r²SCAN with HSE06 band edges predicts that the point defect Sr_{Sn} in S3 Sn1 Sr1 (space group #62) (under the most favorable growth conditions for the defect) has a charge-state -2 formation energy (E_F at the VB maximum) of 4.23 eV.
r²SCAN with HSE06 band edges gives the point defect Mg_{Ga} in ordered CuIn₀.₅Ga₀.₅O₂ (space group #164) (under the most favorable growth conditions for the defect) (remark: further charges may be stable) a charge-state -1 formation energy (E_F at the VB maximum) of 0.92 eV.
r²SCAN with HSE06 band edges gives interstitial N in Sr(SCN)2 (space group C2/c) (in equilibrium with the phases into which the crystal would decompose) a charge-state +3 formation energy (E_F at the VB maximum) of 3.18 eV, a charge-state +2 formation energy (E_F at the VB maximum) of 2.45 eV, a charge-state +1 formation energy (E_F at the VB maximum) of 2.26 eV and a charge-state -2 formation energy (E_F at the VB maximum) of 8.74 eV.
r²SCAN+rVV10 with HSE06 band edges predicts that the point defect V_{In} in In2 Mg2 Se5 (space group #164) (under the most favorable growth conditions for the defect) (remark: further charges may be stable) has a charge-state +1 formation energy (E_F at the VB maximum) of 1.45 eV, a charge-state 0 formation energy (E_F at the VB maximum) of 2.42 eV, a charge-state -1 formation energy (E_F at the VB maximum) of 2.49 eV, a charge-state -2 formation energy (E_F at the VB maximum) of 3.77 eV and a charge-state -3 formation energy (E_F at the VB maximum) of 4.83 eV.